crystal; functional; HSE06 birefringence at 193 nm; 193 nm refractive index calculated with the HSE06 hybrid functional
2H-CuAlO2; HSE06; 1.438; 1.57